monoclinic rubidium copper trichloride (space group C2/c) by r²SCAN+rVV10 → ΔEf -1.44 eV/atom
trigonal Bi2Ge2S5 (space group P-3m1) by r²SCAN with spin–orbit coupling (remark: The undoped crystal's own electrons and holes change the coefficient by 10 μV/K or more up to 10¹⁹ per cm³ at 600 K and up to 10²⁰ at 900 K, and the second set's often at heavier doping and lower temperature too. Those values hang on the gap, and on giving electrons and holes the same relaxation time. r2SCAN usually makes a gap too narrow. HSE06 gives these bands a gap of 0.62 eV) → intrinsic Seebeck coefficient along the c axis at 300 K 610 μV K⁻¹, intrinsic Seebeck coefficient along the c axis at 600 K 476 μV K⁻¹, intrinsic Seebeck coefficient along the c axis at 900 K 384 μV K⁻¹